Simulation summary

With HSE06, we obtain for Ga on Si's site next to Pt on Si's site in diamond cubic Si (Fd-3m) a donor level (+/0) above E_v of 0.45 eV, a donor level (+/0) below E_c of 0.70 eV, an acceptor level (0/-) above E_v of 0.76 eV and an acceptor level (0/-) below E_c of 0.38 eV. Calculations on a Ca_Zr center in baghdadite (Ca3ZrSi2O9) with r2SCAN with HSE06 band edges yield a double acceptor level (-/2-) above E_v of 1.93 eV and a double acceptor level (-/2-) below E_c of 4.40 eV. Calculations on a Ge_As center in monoclinic As2SeS2 (No. 14) (atomic position 4e: 0.29, 0.67, 0.98) with HSE06 yield a donor level (+/0) above E_v of 0.44 eV, a donor level (+/0) below E_c of 1.36 eV, an acceptor level (0/-) above E_v of 0.74 eV and an acceptor level (0/-) below E_c of 1.06 eV. With HSE06, we obtain for Sb on Ge's site in alpha-GeTe (R3m) (remark: further charges may be stable) a donor level (+/0) above E_v of 0.73 eV and a donor level (+/0) below E_c of 0.00 eV. With r2SCAN with HSE06 band edges, we obtain for Cl on O's site in Ca2Ta2O7 (C2/m) (site 8j at 0.23 0.16 0.21) a donor level (+/0) above E_v of 4.30 eV, a donor level (+/0) below E_c of 1.95 eV, an acceptor level (0/-) above E_v of 5.37 eV and an acceptor level (0/-) below E_c of 0.88 eV. With r²SCAN, we obtain for the V_W-P_Se associate in 2H-WSe2 (remark: P_Se–v_W can rearrange into a lower defect) a double acceptor level (-/2-) above E_v of 0.80 eV. With r2SCAN with HSE06 band edges, we obtain for interstitial H in Na3OCl (Pm-3m) a transition level (+/-) above E_v of 3.13 eV and a transition level (+/-) below E_c of 0.46 eV. Calculations on an As_O center in rhombohedral ZnInGaO4 (No. 160) (3a position with (x, y, z) = (0, 0, 0.36)) with HSE06 (remark: further charges may be stable) yield an acceptor level (0/-) above E_v of 2.50 eV and an acceptor level (0/-) below E_c of 0.53 eV.